Calculated properties

Calculations on a two-dimensional (2D) nanosheet of Bi2Te3 in R-3m (2-layer slab) with SevenNet-0+D3(BJ) (machine-learned potential) yield a cleavage energy Ecl of 0.42 J m-2.
Calculations on a two-dimensional (2D) nanosheet of Mo3Se5Te in Cm (2-layer slab) with rev-vdW-DF2 yield a cleavage energy Ecl of 0.36 J m-2.
With rev-vdW-DF2, we obtain for a two-dimensional (2D) nanosheet of Pb4AgO4Cl in P4/n (2-layer slab) a cleavage energy Ecl of 0.48 J m-2.
Calculations on a two-dimensional (2D) nanosheet of 3R-NbS2 in R3m (2-layer slab) with r²SCAN+rVV10 yield a cleavage energy Ecl of 0.38 J m-2.
With r²SCAN+D3(BJ), we obtain for a two-dimensional (2D) nanosheet of ordered In0.5Ga0.5S in P6_3mc (number of layers: 1) a cleavage energy Ecl of 0.27 J m-2.
With rev-vdW-DF2, we obtain for a two-dimensional (2D) nanosheet of WSSe in Cm (number of layers: 1) a cleavage energy Ecl of 0.35 J m-2.
With PBE+D3(BJ), we obtain for a sheet of InSbTe3 in R3m (2 layers) a cleavage energy Ecl of 0.48 J m-2.
Calculations on a sheet of Pt3S2Se4 in C2/m (1 layer) with r²SCAN+D3(BJ)-ATM yield a cleavage energy Ecl of 0.29 J m-2.
Calculations on a sheet of Hf2TiS3Se3 in Cm (1 layer) with MACE-MPA-0+D3(BJ) (machine-learned potential) yield a cleavage energy Ecl of 0.48 J m-2.
Calculations on a two-dimensional (2D) nanosheet of ordered GaSe0.5S0.5 in P3m1 (3-layer slab) with PBE+D3 yield a cleavage energy Ecl of 0.27 J m-2.
Calculations on a two-dimensional (2D) nanosheet of GaSe in P-6m2 (2-layer slab) with SevenNet-0+D3(BJ) (machine-learned potential) yield a cleavage energy Ecl of 0.31 J m-2.
With PBE+D3(BJ), we obtain for a two-dimensional (2D) nanosheet of PtTe in R-3m (number of layers: 1) a cleavage energy Ecl of 1.03 J m-2.
Calculations on a two-dimensional (2D) nanosheet of ordered SnS1.4Se0.6 in Cm (2-layer slab) with PBE+D3(BJ) yield a cleavage energy Ecl of 0.36 J m-2.
With PBE+D3(BJ), we obtain for a two-dimensional (2D) nanosheet of SnZr2HfSe8 in C2/m (2-layer slab) a cleavage energy Ecl of 0.43 J m-2.
Calculations on a two-dimensional (2D) nanosheet of ordered SnS1.5Se0.5 in Pm (2-layer slab) with PBEsol+D3(BJ) (remark: doubtful: it includes the strain energy of another functional's geometry) yield a cleavage energy Ecl of 0.64 J m-2.
Calculations on a two-dimensional (2D) nanosheet of Sb2SeTe2 in R3m (3-layer slab) with PBE+D4 yield a cleavage energy Ecl of 0.58 J m-2.
Calculations on a two-dimensional (2D) nanosheet of ordered SnSe1.25S0.75 in Cm (number of layers: 1) with PBE+D3(BJ) yield a cleavage energy Ecl of 0.35 J m-2.
With r²SCAN+D3(BJ), we obtain for a two-dimensional (2D) nanosheet of VSe2 in P-3m1 (2-layer slab) a cleavage energy Ecl of 0.48 J m-2.
Calculations on a sheet of α-TeI in P-1 (2 layers) with MACE-MPA-0+D3(BJ) (machine-learned potential) yield a cleavage energy Ecl of 0.31 J m-2.
With r²SCAN+D3(BJ)-ATM, we obtain for a two-dimensional (2D) nanosheet of CuHFCl in R3m (3-layer slab) a cleavage energy Ecl of 1.01 J m-2.
Calculations on a two-dimensional (2D) nanosheet of SnHfSe3Te in Cm (2-layer slab) with PBE+D3(BJ) yield a cleavage energy Ecl of 0.39 J m-2.
With PBE+D3(BJ), we obtain for a sheet of AsSbSeTe2 in R3m (1 layer) a cleavage energy Ecl of 0.47 J m-2.
Calculations on a two-dimensional (2D) nanosheet of InS in R3m (4-layer slab) with PET-OMat-S+D3(BJ) (machine-learned potential) yield a cleavage energy Ecl of 0.32 J m-2.
Calculations on a two-dimensional (2D) nanosheet of NiBNBi in P4/nmm (number of layers: 1) with LDA yield a cleavage energy Ecl of 0.51 J m-2.
With PBE+D3(BJ), we obtain for a two-dimensional (2D) nanosheet of ordered InTe0.5Se0.5 in R3m (3-layer slab) a cleavage energy Ecl of 0.31 J m-2.
With SevenNet-0+D3(BJ) (machine-learned potential), we obtain for a sheet of InGaSe2 in Cm (2 layers) a cleavage energy Ecl of 0.29 J m-2.
With LDA, we obtain for a two-dimensional (2D) nanosheet of TiS2 in P-3m1 (5-layer slab) a cleavage energy Ecl of 0.40 J m-2.
With LDA, we obtain for a two-dimensional (2D) nanosheet of 1T-TiSe2 in P-3m1 (number of layers: 1) a cleavage energy Ecl of 0.33 J m-2.
With PET-MAD-S 1.6+D3(BJ) (machine-learned potential), we obtain for a sheet of CdCl2 in R-3m (5 layers) a cleavage energy Ecl of 0.24 J m-2.
Calculations on a sheet of MnPS3 in C2/m (1 layer) with rVV10 (remark: not the ground state) yield a cleavage energy Ecl of 0.33 J m-2.
With LDA, we obtain for a sheet of PtS2 in P-3m1 (1 layer) a cleavage energy Ecl of 0.33 J m-2.
Calculations on a two-dimensional (2D) nanosheet of SnCuO2 in P4mm (2-layer slab) with rev-vdW-DF2 (remark: doubtful) yield a cleavage energy Ecl of 0.32 J m-2.